[DD-RSH-CAM] Hf₂TiS₆ (space group C2/m), point defect Nb_Hf: transition level above valence band (+1/0) = 0.87 eV, transition level below conduction band (+1/0) = 0.64 eV
[r2SCAN+rVV10] Li(N₂H₄)(BH₄) (space group Cc): energy above hull = 166 meV/atom, cohesive energy = 3.30 eV/atom, density = 0.96 g/cm³
[r2SCAN+rVV10] Im-3m Ta(110) on Cmcm SnSe(010) (remark: this method failed a lab check: work of separation): work of separation = 2.60 J/m²
[r²SCAN] Y₂CuGa (space group P4/mmm): volume = 22 Å³ per atom
[r²SCAN] BaY₄Au₅ (space group P4/mmm): width of hyperbolic range = 0.00 eV, mean interband ε2 from 800 to 2500 nm = 33
[HSE] (010) SrAg₂InGa surface (space group Imm2), 8.9 Å thick film: calculated band gap = 0.0 eV
[r²SCAN] Y₃Pd₁₂Sn (space group P4/mmm): energy of formation = -0.8 eV per atom
[r²SCAN] EuGaTeO6 (space group P312): energy above hull = 0.0 meV/atom, cohesive energy = 4.74 eV/atom, density = 6.48 g/cm³, formation energy with spin-orbit coupling = -2.039 eV/atom
[r2SCAN with spin–orbit coupling] double perovskite Ba₂LuSbO₆, p-type conduction: highest power factor over relaxation time (300 K) = 41 ×10¹⁰ W/(m K² s), highest power factor over relaxation time (600 K) = 52 ×10¹⁰ W/(m K² s), highest power factor over relaxation time (900 K) = 53 ×10¹⁰ W/(m K² s)
[r²SCAN] Ag4GaAl7 (space group P-3m1): mean Bader basin volume (Ag) = 20.2 Å³, mean Bader basin volume (Ga) = 19.7 Å³, mean Bader basin volume (Al) = 13.8 Å³
[r²SCAN] SrPu(PO₄)₂ (space group C2/m): nearest neighbours (P–O) = 1.50 Å, nearest neighbours (Pu–O) = 2.21 Å, nearest neighbours (Sr–O) = 2.54 Å
[r²SCAN] AgCuGa₂O₄ (space group P6̄m2): density = 6.78 g/cm³, energy above competing phases = 29 meV/atom, cohesive energy = 4.41 eV/atom
[r²SCAN] LaNi₄P₂ (space group P4₂/mnm): quadrupole coupling size (Ni) = 10.7 MHz, highest NQR line (Ni) = 5.50 MHz, field gradient Vzz (P) = -3.89 ×10²¹ V/m², field gradient's asymmetry (P) = 0.97
[r²SCAN] Li₃BiMg₂O₆ (space group C2/m): mean Bader basin volume (Li) = 3.1 Å³, mean Bader basin volume (Bi) = 12.0 Å³, mean Bader basin volume (Mg) = 4.5 Å³, mean Bader basin volume (O) = 14.8 Å³
[PET-OMat-S (machine-learned potential)] YCrCo6 (space group P4/mmm): energy of formation = 0.1 eV per atom
[r²SCAN] Ba₂Ag₂Al₃ (space group C2/m) (remark: metallic, and in good metals electrons carry most of the heat): bulk over shear modulus = 2.53, longitudinal sound speed = 3.45 km/s, transverse sound speed = 1.75 km/s, mean sound speed = 1.97 km/s, Debye temperature = 191 K, minimum lattice thermal conductivity = 0.41 W/(m K)
[r²SCAN] La₂RhAg (space group P2₁/m): permittivity at 633 nm (ε1) = 1.0, permittivity at 633 nm (ε2) = 19
[r2SCAN+U] Na₃Ce₃CrO₈ (space group R3̄m): net moment = 0.3 μB per atom
[HSE] Sc₆In₂GaS₃ (space group C2/m): calculated band gap = 0.0 eV
[r2SCAN+rVV10] C8H16N2O2 (space group P21/c): elastic constant (C11) = 40.2 GPa, elastic constant (C12) = 2.5 GPa, elastic constant (C13) = 3.9 GPa, elastic constant (C22) = 23.4 GPa, elastic constant (C23) = 10.4 GPa, elastic constant (C33) = 16.9 GPa
[HSE] Sc₂CuAgSe₄ (space group Cm): energy of formation = -1.3 eV per atom
[HSE] melt-quenched amorphous O-Zr-Si (16.7 at.% Zr and 16.7 at.% Si, balance O), point defect N_O, site-averaged (remark: this method missed its lab check; a learned potential made the glass): vertical level above valence band (charge 0 to +1) = 0.09 eV, vertical level below conduction band (charge 0 to +1) = 5.42 eV, vertical level above valence band (charge 0 to -1) = 3.66 eV, vertical level below conduction band (charge 0 to -1) = 1.91 eV, vertical level above valence band (charge -1 to 0) = 0.83 eV, vertical level below conduction band (charge -1 to 0) = 4.74 eV
[r2SCAN+rVV10 with HSE06 band edges] P63/mmc Al5C3N(0001) on P4mm BaTiO3(100): valence offset (film less substrate) = 2.20 eV, conduction offset (film less substrate) = 1.22 eV
[r²SCAN] Ho₄TiO₄Se₄ (space group C2/m): electron density of states mass = 1.3 m_e, effective density of conduction states at 300 K = 3.5e+19 per cm³, distance to the next conduction band = 1.19 eV, hole mass = 0.61 m_e, hole density of states mass = 1.6 m_e, effective density of valence states at 300 K = 5e+19 per cm³
[r²SCAN] (0001) ZnWN₂ surface (space group P6₃mc), top layer N, then W: work function = 6.8 eV
[SCAN+rVV10] TiTaC₂ (space group R3̄m): density of states within about 0.4 eV of the Fermi level = 0.259 states/eV per atom
[r2SCAN+U] SrCaCu(PO4)2 (space group P-1): energy above hull = 21 meV/atom, density = 3.89 g/cm³
[HSE] Sn3Si4C3 (space group R3m), +2% biaxial strain in the (0001) plane: volume = 18 Å³ per atom
[r2SCAN+rVV10] (511) pyrite-type CdS₂ surface (remark: may be polar): surface energy = 0.7 J/m²
[WC] Mo2N (space group R-3m), at 8 GPa: density of states within about 0.2 eV of the Fermi level = 0.556 states/eV per atom, mean Fermi velocity = 4.224 10⁵ m/s
[r2SCAN+rVV10] CS₂ (space group P4₂/mnm), pressure: 2 GPa: volume = 22 Å³ per atom
[r2SCAN+rVV10] RbNaGa₂Cl₈ (space group R3̄): energy above hull = 0.0 meV/atom, cohesive energy = 3.30 eV/atom, density = 2.77 g/cm³